Compound & Space group & Case & Method & Remark & Result \\
\hline
CsTeSe3 & P21/c & I on Se's site, site 4e at 0.35 0.01 0.71 & HSE & - & ε(-/+) − E$_{v}$ 0.49 eV; E$_{c}$ − ε(-/+) 0.81 eV \\
lithium indium selenide LiInSe$_{2}$ & Pna2$_{1}$, No. 33 & Se$_{\mathrm{i}}$ defect & HSE & - & ε(+/2+) − E$_{v}$ 0.47 eV; E$_{c}$ − ε(+/2+) 2.19 eV; ε(0/+) − E$_{v}$ 0.54 eV; E$_{c}$ − ε(0/+) 2.11 eV; ε(2-/0) − E$_{v}$ 2.57 eV; E$_{c}$ − ε(2-/0) 0.09 eV \\
Sc4SeS5 & C2/m & interstitial H & HSE & - & ε(0/+) − E$_{v}$ 0.97 eV; E$_{c}$ − ε(0/+) 0.02 eV \\
MgCu$_{2}$SiTe$_{4}$ & I$\bar{4}$2m, No. 121 & V$_{\mathrm{Te}}$ defect & DD-RSH-CAM & further charges may be stable & ε(+/2+) − E$_{v}$ 0.25 eV; E$_{c}$ − ε(+/2+) 1.58 eV; ε(0/+) − E$_{v}$ 0.33 eV; E$_{c}$ − ε(0/+) 1.50 eV \\
ZnBe3Te4 & P-43m & Te vacancy & r2SCAN with HSE06 band edges & further charges may be stable & ε(0/2+) − E$_{v}$ 0.95 eV; E$_{c}$ − ε(0/2+) 1.76 eV; ε(-/0) − E$_{v}$ 1.71 eV; E$_{c}$ − ε(-/0) 1.00 eV; ε(2-/-) − E$_{v}$ 2.24 eV; E$_{c}$ − ε(2-/-) 0.47 eV \\
Ag$_{3}$LaP$_{2}$S$_{8}$ & C2/c, No. 15 & Sr$_{\mathrm{Ag}}$ defect, 8f site at (0.15, 0.11, 0.77) & HSE & - & ε(-/+) − E$_{v}$ 2.26 eV; E$_{c}$ − ε(-/+) 0.78 eV \\
La$_{2}$Hf$_{2}$O$_{7}$ glass & - & Ta$_{\mathrm{Hf}}$ defect, avg. over sites & r²SCAN & the same calculation in HSE06 failed its lab check; a learned potential made the glass & ε(0/+) − E$_{v}$ 3.63 eV; ε(-/0) − E$_{v}$ 3.64 eV; ε(-/+) − E$_{v}$ 3.64 eV \\
sodium neodymium scandium telluride Na$_{3}$NdSc$_{2}$Te$_{6}$ & C2/m, No. 12 & V$_{\mathrm{Na}}$ defect, crystallographic site 2a located at 0, 0, 0 & DD-RSH-CAM & 4f levels left out & ε(-/0) − E$_{v}$ 0.02 eV; E$_{c}$ − ε(-/0) 1.79 eV \\
Bi$_{6}$MgO$_{16}$S$_{2}$ & C2, No. 5 & Li$_{\mathrm{Mg}}$ defect & DD-RSH-CAM & - & ε(0/+) − E$_{v}$ 0.92 eV; E$_{c}$ − ε(0/+) 4.44 eV; ε(-/0) − E$_{v}$ 1.71 eV; E$_{c}$ − ε(-/0) 3.65 eV \\
yttrium aluminum nitride YAl$_{3}$N$_{4}$ & Cm, No. 8 & Mg$_{\mathrm{Y}}$ defect & r2SCAN with HSE06 band edges & Its formation energy is below zero at every Fermi level, so either the crystal takes up this defect in bulk, or a competing phase that would limit it isn't listed & ε(0/+) − E$_{v}$ 0.60 eV; E$_{c}$ − ε(0/+) 3.11 eV; ε(-/0) − E$_{v}$ 1.20 eV; E$_{c}$ − ε(-/0) 2.51 eV \\
rutile SnO$_{2}$ & P4$_{2}$/mnm, No. 136 & (Ga$_{\mathrm{Sn}}$ + In$_{\mathrm{Sn}}$) complex & PBE0 & - & ε(2-/-) − E$_{v}$ 1.75 eV \\
lutetium zirconium oxide Lu$_{2}$ZrO$_{5}$ & Cmcm, No. 63 & Zr$_{\mathrm{Lu}}$ defect & r2SCAN with HSE06 band edges & further charges may be stable & ε(0/+) − E$_{v}$ 5.00 eV; E$_{c}$ − ε(0/+) 0.80 eV \\
monoclinic MgBa$_{2}$Si$_{2}$O$_{7}$ & - & Mg$_{\mathrm{Ba}}$ defect & r2SCAN with HSE06 band edges & - & ε(0/+) − E$_{v}$ 1.35 eV; E$_{c}$ − ε(0/+) 4.91 eV; ε(-/0) − E$_{v}$ 5.66 eV; E$_{c}$ − ε(-/0) 0.60 eV \\
tantalum cobalt arsenide Ta$_{4}$Co$_{5}$As$_{5}$ & I$\bar{4}$, No. 82 & Ge$_{\mathrm{As}}$ defect, 8g site at (0.09, 0.21, 0.75) & r2SCAN with HSE06 band edges & - & ε(0/+) − E$_{v}$ 0.73 eV; E$_{c}$ − ε(0/+) 1.16 eV; ε(-/0) − E$_{v}$ 0.87 eV; E$_{c}$ − ε(-/0) 1.02 eV \\
Cu$_{2}$SrGeSe$_{4}$ & Ama2, No. 40 & Li$_{\mathrm{Sr}}$ defect & r2SCAN with HSE06 band edges & - & ε(-/0) − E$_{v}$ 0.09 eV; E$_{c}$ − ε(-/0) 1.61 eV \\
CuHg2AlS4 & I-4 & Li on Hg's site, site 2c at 0 0.5 0.25 & r2SCAN with HSE06 band edges & - & ε(-/0) − E$_{v}$ 0.05 eV; E$_{c}$ − ε(-/0) 1.29 eV \\